r²SCAN run on CrAs (chromium arsenide) (#194) finished: volume of the conventional unit cell (Z = 2) = 66.84 Å³
HSE06 run on Cr6O11 (#2) finished: volume of the conventional unit cell = 325.4 Å³, number of formula units Z = 2
PBE run on Al5In3O12 (P1) finished: volume of the conventional unit cell = 196.8 Å³, number of atoms in the cell = 20
PBEsol run on ScTa4Fe5 (P4/mmm) finished: volume of the conventional unit cell = 139.8 Å³, number of formula units Z = 1
r²SCAN run on ScYC3N6 (#8) finished: volume of the conventional unit cell = 261.2 Å³, number of formula units Z = 2
LAK run on HfSc2N3 (#129) finished: volume of the conventional unit cell = 139.9 Å³, number of formula units Z = 2, volume per atom = 11.66 Å³
r2SCAN+U run on V4O9 (#12) finished: volume of the conventional unit cell = 734.8 Å³, number of atoms in the cell = 52
PET-OMat-S (machine-learned potential) run on Ti3ScSi2 (#42) finished: volume of the conventional unit cell (24 atoms) = 397.9 Å³
r²SCAN run on SnCo3N (#221) finished: volume of the conventional unit cell (5 atoms) = 56.90 Å³
vdW-DF2 run on stishovite (silica) finished: volume of the conventional unit cell (Z = 2) = 50.01 Å³
PBE+D3(BJ) run on Mo4S3Te5 (Pm) finished: volume of the conventional unit cell = 261.5 Å³, number of formula units Z = 1, volume per atom = 21.79 Å³
r²SCAN run on OsRe3Zr2 (#194) finished: volume of the conventional unit cell (Z = 2) = 206.2 Å³
r²SCAN run on monoclinic gallium(III) selenide finished: volume of the conventional unit cell (20 atoms) = 503.6 Å³, volume per atom = 25.18 Å³
HSE06 run on ordered In0.75Al0.25N (#160) finished: volume of the conventional unit cell (hexagonal axes, 24 atoms) = 340.0 Å³
r²SCAN run on SrLi2Sb2 (#139) finished: volume of the conventional unit cell = 255.9 Å³, number of atoms in the cell = 10, volume per atom = 25.59 Å³
PBE run on YRbCs2Cl6 (#225) finished: volume of the conventional unit cell (Z = 4) = 1544 Å³